Calculated properties

DFT (LDA) gives CoHgAsBr (P3m1) a unit cell volume (4 atoms) of 84.45 Å³ and a volume per atom of 21.11 Å³.